the cubic CdSe (110)/K2Se3 (100) heterojunction was studied in r2SCAN+rVV10 with HSE06 band edges, where its valence offset (film less substrate) equals 0.104 eV and its conduction offset (film less substrate) equals 0.0105 eV.
Within r2SCAN+rVV10 with HSE06 band edges, the 1L-MoSi2N4/ZrSiS interface (remark: this method failed a lab check: a barrier's change between two contacts, against spectra) is found to have an electron barrier of 1.266 eV and a hole barrier of 1.111 eV.
L21 VMn2Si (P = 7.5 GPa) was studied in PBEsol+DMFT, where its largest lasting moment of a d shell in the paramagnet equals 0.320 μB, its largest instantaneous moment of a d shell equals 1.864 μB and its mass enhancement of the quasiparticles equals 1.415.
SrRh2GaSn in P4/nmm, #129 was studied in r2SCAN meta-GGA, where its colour CIELAB (L*) equals 79, its colour CIELAB (a*) equals 3, its colour CIELAB (b*) equals 0.00 and its colour CIELAB (C*) equals 3.
Within r2SCAN meta-GGA, Hf2Co in C2/m is found to have a states at the Fermi level of 0.72 per eV per atom.
Within r2SCAN meta-GGA, the (10-10) facet of La3Pd2NiSn3 in P-62m, #189 (thickness t = 6.6 Å) is found to have a mean distance to the nearest neighbour of 2.828 Å, a distance between the film's outermost nuclei of 5.162 Å and a shortest distance between two atoms of 2.662 Å.
Ni3GeTe2 in P63/mmc, #194 was studied in DFT (PBEsol), where its density equals 7.88 g/cm³, its energy above competing phases equals 14 meV/atom and its states at Fermi level equals 0.64 per eV per atom. When it is measured, the density is 7.89 g/cm³ (hexagonal, X-ray density).
Within r2SCAN meta-GGA, Nb4Ru5In in P4/mmm, #123 is found to have a field gradient Vzz (In) of -4.82 ×10²¹ V/m², a field gradient's asymmetry (In) of 0.00, a quadrupole coupling size (In) of 89.9 MHz and a highest NQR line (In) of 15.0 MHz.